Formula & Symmetry & Method & Result \\
\hline
Ni₃CuAl₆ & #156 & DFT (PBEsol) & volume of the unit cell (10 atoms) 137.8 Å³ \\
epsilon-Cu₃Sn & #63 & r2SCAN0 & cell volume 1122 Å³; number of atoms in the cell 80 \\
CuVN2 & R-3m & hybrid DFT (HSE06) & cell volume V (hexagonal axes) 111.2 Å³; number of atoms in the cell 12; volume per atom 9.263 Å³ \\
TaTiCN & Imm2 & DFT (PBEsol) & cell volume V (Z = 2) 83.90 Å³ \\
CoNiB & #69 & DFT (r2SCAN) & conventional cell volume (24 atoms) 206.2 Å³; volume per atom 8.590 Å³ \\
InV₇O₁₈ & #2 & r2SCAN+U & unit cell volume 414.7 Å³; number of atoms in the cell 26; volume per atom 15.95 Å³ \\
Zr2C & Pnma & DFT (r2SCAN) & conventional cell volume 208.0 Å³; number of formula units Z 4; volume per atom 17.33 Å³ \\
hexagonal NbB₂ & - & MS2 & volume of the unit cell 27.46 Å³; number of formula units Z 1 \\